Calculated properties

Q: What does r2SCAN give for EuIrAgH6 in F-43m?
A: The volume of the conventional unit cell is 375.8 Å³ and the number of atoms in the cell is 36.

Q: What does r2SCAN give for Mg₂Sn₂Sr in No. 11?
A: The unit-cell volume is 279.9 Å³ and the number of atoms in the cell is 10.